DFT results

r²SCAN predicts that Ti₃Ge₂Si [Pnma] has a unit cell volume (Z = 4) of 372.5 Å³.
SevenNet-l3i5 (machine-learned potential) predicts that BaSrO₂ [P4/mmm] has a unit cell volume (4 atoms) of 80.24 Å³.
r2SCAN+rVV10 predicts that Cs₅AgPoO₂ [P4/mmm] has a unit cell volume (9 atoms) of 347.7 Å³.
r²SCAN predicts that NaTe [P-1] has a unit cell volume (4 atoms) of 142.5 Å³.
r²SCAN gives Li₂ZrS₃ [C2/c] a unit cell volume (Z = 4) of 428.4 Å³.
r²SCAN gives WPd₁₂ [Im3̄] a unit cell volume of 403.0 Å³ and a number of atoms in the cell of 26.
r²SCAN gives TaSi2 [I4/mmm] a unit cell volume of 87.00 Å³, a number of atoms in the cell of 6 and a volume per atom of 14.50 Å³.
PET-OMAD-S (machine-learned potential) gives LaInAlGe₂ [P3m1] a unit cell volume of 118.6 Å³ and a number of atoms in the cell of 5.